DFT results

formula, space group, theory, remark, result
NbCdCl4, C2/m, vdW-DF3-opt1, -, unit cell volume 298.3 Å³; number of formula units Z 2
β-quartz GeO₂, -, r2SCAN, -, conventional cell volume 147.8 Å³; number of formula units Z 3
BeAg2SnS4, I-42m, r²SCAN0, -, unit cell volume (Z = 2) 336.0 Å³
LiCaCd, Cmcm, r2SCAN, -, unit cell volume 601.7 Å³; number of formula units Z 8
YTlTe₂, R3̄m, PET-OMAD-S (machine-learned potential), -, "volume of the conventional unit cell (hexagonal axes, Z = 3) 394.7 Å³"
RuRh₂Ga₃, P4/mmm, MACE-MPA-0 (machine-learned potential), -, volume of the unit cell (Z = 1) 83.81 Å³
GePBr, P6₃mc, PBEsol+D3(BJ), doubtful: it relaxed to a cell whose proportions differ from the given one's by over 8%, unit cell volume (Z = 2) 127.1 Å³; volume per atom 21.18 Å³
orthorhombic perovskite MgTiO₃, Pnma, MACE-MPA-0+D3(BJ) (machine-learned potential), -, unit cell volume (20 atoms) 198.3 Å³
Y₃GeC, Pm3̄m, mBEEF, -, unit cell volume (5 atoms) 111.1 Å³
Y₃Co₂Zn₄, P6̄, PET-OMat-S (machine-learned potential), -, unit cell volume (Z = 1) 167.0 Å³
La₂CoSb₃, P6₃/mmc, r²SCAN+rVV10, -, cell volume V 331.6 Å³; number of formula units Z 2
V₅Pt, P1̄, PBEsol, -, volume of the unit cell 79.08 Å³; number of formula units Z 1
AlGa₂P₂As, I4̄m2, PET-OMAD-S (machine-learned potential), -, unit cell volume 252.6 Å³; number of formula units Z 2; volume per atom 21.05 Å³
SrPt₄Bi₆, C2/c, MACE-MPA-0 (machine-learned potential), -, volume of the unit cell (44 atoms) 1231 Å³; volume per atom 27.98 Å³
Sr4AuAg3, Pmm2, HSE06, -, cell volume V 257.4 Å³; number of formula units Z 1
Tl₂PuBr₆, P3̄1m, r²SCAN+rVV10, -, volume of the conventional unit cell (9 atoms) 344.7 Å³
Mn2Sn3O8, P63mc, r²SCAN+U, -, conventional cell volume (Z = 2) 333.1 Å³
NbPt₃, I4/mmm, r2SCAN, -, unit cell volume 125.1 Å³; number of formula units Z 2
TlBi, Pm-3m, PBEsol, -, volume of the unit cell 58.63 Å³; number of formula units Z 1; volume per atom 29.32 Å³
ScZr₂₃N₃₂, Pm, r2SCAN, -, unit-cell volume (56 atoms) 693.8 Å³
ZrNb₂MoS₈, P3m1, GFN1-xTB (tight binding), doubtful: it relaxed to a cell whose proportions differ from the given one's by over 8%, cell volume V (12 atoms) 217.2 Å³
double perovskite Ba₂NiWO₆, -, revPBE+D3, -, conventional cell volume 528.0 Å³; number of formula units Z 4
Mg₂Zn₃Al, P6₃/mmc, r2SCAN, -, cell volume V (Z = 2) 199.2 Å³; volume per atom 16.60 Å³
V2InB2, Cmmm, PBEsol, -, unit cell volume 112.7 Å³; number of formula units Z 2
hcp Pd, P6₃/mmc, PBEsol, -, cell volume V 29.31 Å³; number of atoms in the cell 2
SrAlSiH, P3m1, LDA, -, volume of the unit cell (Z = 1) 71.57 Å³
Na3ZnGaO4, Pc, r2SCAN, -, unit cell volume 252.5 Å³; number of formula units Z 2; volume per atom 14.03 Å³
SrSnS₂, Cm, r2SCAN, -, unit cell volume (Z = 2) 214.7 Å³
Ta₂Nb₄Mo₅W, I4/mmm, PBEsol, -, unit cell volume 392.0 Å³; number of atoms in the cell 24
MgV₂O₅, Cmcm, CHGNet 0.3.0 (machine-learned potential), -, conventional cell volume (Z = 4) 425.2 Å³; volume per atom 13.29 Å³
CaMn₂As₂, I4/mmm, r2SCAN, -, unit cell volume 204.4 Å³; number of formula units Z 2
Co, Im-3m, r2SCAN, -, unit cell volume 21.94 Å³; number of atoms in the cell 2